Computed values

crystal & space group & functional & result \\
\hline
Sr6AlMo3O14 & C2 & r²SCAN+U and HSE06 & second-order elastic constant C44 66.2 GPa; second-order elastic constant C55 101 GPa; second-order elastic constant C66 68.3 GPa; second-order elastic constant C15 3.2 GPa; second-order elastic constant C25 -2.9 GPa; second-order elastic constant C35 10.6 GPa \\
La5Si2Sn & I4/mcm & r2SCAN meta-GGA & second-order elastic constant C11 95.3 GPa; second-order elastic constant C12 40.6 GPa; second-order elastic constant C13 34.8 GPa; second-order elastic constant C33 53.5 GPa; second-order elastic constant C44 26.9 GPa; second-order elastic constant C66 24.5 GPa \\
C22H16CoN14S2 & P-1 & r²SCAN+rVV10 & second-order elastic constant C44 11.8 GPa; second-order elastic constant C55 10.0 GPa; second-order elastic constant C66 6.3 GPa; second-order elastic constant C14 -3.9 GPa; second-order elastic constant C15 1.2 GPa; second-order elastic constant C16 2.6 GPa \\
Ru2Si & C2/m & r2SCAN meta-GGA & second-order elastic constant C46 6.3 GPa \\
scandium zirconate (Sc4Zr3O12) & P-1 & r2SCAN meta-GGA & second-order elastic constant C11 265 GPa; second-order elastic constant C12 150 GPa; second-order elastic constant C13 154 GPa; second-order elastic constant C22 286 GPa; second-order elastic constant C23 146 GPa; second-order elastic constant C33 284 GPa \\
Al4Si9Sr7 & Fmm2 & r2SCAN meta-GGA & second-order elastic constant C11 91.3 GPa; second-order elastic constant C12 24.1 GPa; second-order elastic constant C13 21.1 GPa; second-order elastic constant C22 107 GPa; second-order elastic constant C23 29.5 GPa; second-order elastic constant C33 110 GPa \\
AuLa3Se7Si & P63 & r²SCAN+rVV10 and r²SCAN & second-order elastic constant C11 102 GPa; second-order elastic constant C12 35.8 GPa; second-order elastic constant C13 41.1 GPa; second-order elastic constant C33 105 GPa; second-order elastic constant C44 29.7 GPa \\
K3O7Si2Sm & P63/mcm & r2SCAN meta-GGA & second-order elastic constant C11 142 GPa; second-order elastic constant C12 66.5 GPa; second-order elastic constant C13 56.7 GPa; second-order elastic constant C33 166 GPa; second-order elastic constant C44 44.9 GPa \\